Computed values

Within r2SCAN, Li₂AlO(BO₃) [P2₁/c, No. 14] is found to have an Al-site Vzz of 1.53 ×10²¹ V/m², an electric field gradient asymmetry η at the aluminum nucleus of 0.40, a magnitude of CQ(Al) of 5.43 MHz, a maximum aluminum nuclear quadrupole resonance (NQR) frequency of 1.58 MHz, a B-site Vzz of 2.73 ×10²¹ V/m² and an electric field gradient asymmetry η at the boron nucleus of 0.38.
Within r2SCAN, the Ca-Ir-Zn-In compound CaIrZnIn [Cmc2₁, No. 36] is found to have a Ca-site Vzz of -3.29 ×10²¹ V/m², an electric field gradient asymmetry η at the calcium nucleus of 0.93, a magnitude of CQ(Ca) of 3.24 MHz, a maximum calcium nuclear quadrupole resonance (NQR) frequency of 0.630 MHz, a Zn-site Vzz of 4.17 ×10²¹ V/m² and an electric field gradient asymmetry η at the zinc nucleus of 0.34.
Within r2SCAN+rVV10, LiTlTcCl6 [P-31c] is found to have a Tc-site Vzz of 0.122 ×10²¹ V/m², an electric field gradient asymmetry η at the technetium nucleus of 0.97, a magnitude of CQ(Tc) of 0.380 MHz, a maximum technetium nuclear quadrupole resonance (NQR) frequency of 0.058 MHz, a Cl-site Vzz of 15.0 ×10²¹ V/m² and an electric field gradient asymmetry η at the chlorine nucleus of 0.21.
Within r2SCAN, the calcium nickel aluminum germanide Ca₂NiAl₄Ge₂ [I4/mmm, No. 139] is found to have a Ca-site Vzz of 0.99 ×10²¹ V/m², an electric field gradient asymmetry η at the calcium nucleus of 0.00, a magnitude of CQ(Ca) of 0.976 MHz, a maximum calcium nuclear quadrupole resonance (NQR) frequency of 0.209 MHz, a Ni-site Vzz of -0.03 ×10²¹ V/m² and an Al-site Vzz of 3.09 ×10²¹ V/m².
LaAsO [P2₁/m, No. 11] was studied in r2SCAN, where its La-site Vzz equals 7.11 ×10²¹ V/m², its electric field gradient asymmetry η at the lanthanum nucleus equals 0.46, its magnitude of CQ(La) equals 35.4 MHz, its maximum lanthanum nuclear quadrupole resonance (NQR) frequency equals 7.43 MHz, its As-site Vzz equals 25.2 ×10²¹ V/m² and its electric field gradient asymmetry η at the arsenic nucleus equals 0.98.
Within r2SCAN, La₂Pd₄Si₃P [P4mm, No. 99] is found to have a P-site Vzz of 3.97 ×10²¹ V/m² and an electric field gradient asymmetry η at the phosphorus nucleus of 0.00.
BiGaCl4 [C2/c] was studied in r2SCAN+rVV10, where its Ga-site Vzz equals -1.38 ×10²¹ V/m², its electric field gradient asymmetry η at the gallium nucleus equals 0.86, its magnitude of CQ(Ga) equals 5.70 MHz, its maximum gallium nuclear quadrupole resonance (NQR) frequency equals 3.18 MHz, its Bi-site Vzz equals -6.03 ×10²¹ V/m² and its electric field gradient asymmetry η at the bismuth nucleus equals 0.82.
the francium copper chloride FrCuCl₃ [C2/c, No. 15] was studied in r2SCAN+rVV10, where its Fr-site Vzz equals 13.1 ×10²¹ V/m², its electric field gradient asymmetry η at the francium nucleus equals 0.00, its Cu-site Vzz equals -15.1 ×10²¹ V/m², its electric field gradient asymmetry η at the copper nucleus equals 0.27, its magnitude of CQ(Cu) equals 80.5 MHz and its maximum copper nuclear quadrupole resonance (NQR) frequency equals 40.8 MHz.
the Ca-In-Ga compound Ca₄In₅Ga₂ [P2/m, No. 10] was studied in r2SCAN, where its Ga-site Vzz equals -4.59 ×10²¹ V/m², its electric field gradient asymmetry η at the gallium nucleus equals 0.91, its magnitude of CQ(Ga) equals 19.0 MHz and its maximum gallium nuclear quadrupole resonance (NQR) frequency equals 10.7 MHz.
the francium lanthanum manganese selenide FrLaMnSe₃ [Cmcm, No. 63] was studied in r2SCAN+rVV10, where its Fr-site Vzz equals 10.0 ×10²¹ V/m², its electric field gradient asymmetry η at the francium nucleus equals 0.51, its La-site Vzz equals 6.55 ×10²¹ V/m², its electric field gradient asymmetry η at the lanthanum nucleus equals 0.22, its magnitude of CQ(La) equals 32.6 MHz and its maximum lanthanum nuclear quadrupole resonance (NQR) frequency equals 6.95 MHz.
TlLuS2 [R-3m] was studied in r2SCAN, where its S-site Vzz equals 1.03 ×10²¹ V/m², its electric field gradient asymmetry η at the sulfur nucleus equals 0.00, its magnitude of CQ(S) equals 1.73 MHz and its maximum sulfur nuclear quadrupole resonance (NQR) frequency equals 0.867 MHz.
La2InGaO6 [P21/c] was studied in r2SCAN, where its La-site Vzz equals -12.6 ×10²¹ V/m², its electric field gradient asymmetry η at the lanthanum nucleus equals 0.16, its magnitude of CQ(La) equals 62.6 MHz, its maximum lanthanum nuclear quadrupole resonance (NQR) frequency equals 13.4 MHz, its In-site Vzz equals 1.27 ×10²¹ V/m² and its electric field gradient asymmetry η at the indium nucleus equals 0.95.